{"compound": "Sm2OSeF2", "space_group": "P63/m, no. 176", "system": "300 K", "method": "r2SCAN meta-GGA", "median phonon mean free path for heat conduction [nm]": 27, "median vg of heat-carrying phonons [km s⁻¹]": 2.2, "median τph (heat carriers) [ps]": 12}
{"compound": "CaNiO", "space_group": "P42/mmc, no. 131", "method": "r2SCAN meta-GGA", "bulk modulus [GPa]": 105}